DFT results

r2SCAN run on LaVO4 (lanthanum vanadium oxide) [P4/nbm, No. 125] finished: rms displacement along one axis at 298 K (La) = 0.072 Å, rms displacement along one axis at 298 K (V) = 0.072 Å, rms displacement along one axis at 298 K (O) = 0.091 Å
r2SCAN run on Zr4CuSi (zirconium copper silicide) [P4/mcc, No. 124] (remark: metallic, and in good metals electrons carry most of the heat) finished: bulk over shear modulus = 2.97, longitudinal sound speed = 5.10 km/s, transverse sound speed = 2.46 km/s, mean sound speed = 2.76 km/s, Debye temperature = 307 K, minimum lattice thermal conductivity = 0.77 W/(m K)
r2SCAN run on Na6Sr3P4S16 [R3m, No. 160] finished: field gradient Vzz (Na) = -0.81 ×10²¹ V/m², field gradient's asymmetry (Na) = 0.53, quadrupole coupling size (Na) = 2.03 MHz, highest NQR line (Na) = 1.06 MHz, field gradient Vzz (Sr) = -5.56 ×10²¹ V/m², field gradient's asymmetry (Sr) = 0.71
r2SCAN run on intermetallic Ru2Al3 [I4/mmm, No. 139], -1.5% (001) biaxial strain finished: lattice constant a = 3.032 Å, lattice constant c = 14.44 Å, density = 7.084 g/cm³, mean distance to the nearest neighbour = 2.519 Å, shortest distance from Ru to its first shell of neighbours = 2.492 Å, longest distance from Ru to its first shell of neighbours = 3.039 Å
r2SCAN run on Sc2Zr5O13 [R3] finished: formation energy = -3.7 eV per atom
PET-MAD-S 1.6 (machine-learned potential) run on Hf4AgGaN2 [P-6m2] finished: elastic constant C44 = 50.37 GPa, Poisson's ratio (Hill average) = 0.299, longitudinal speed of sound in a polycrystal = 4.424 km/s, transverse speed of sound in a polycrystal = 2.370 km/s, elastic Debye temperature = 314.4 K
LDA run on intermetallic Ag2Ni [P-3m1, No. 164] finished: reflectance at 589 nm = 62.09 %, refractive index at 589 nm = 2.406, extinction coefficient at 589 nm = 3.713, refractive index at 193 nm = 1.133, extinction coefficient at 193 nm = 1.519
r2SCAN run on Sc3Ni2Os4 [Cmcm] finished: density = 11.99 g/cm³, energy above competing phases = 20 meV/atom, cohesive energy = 6.41 eV/atom, states at Fermi level = 0.71 per eV per atom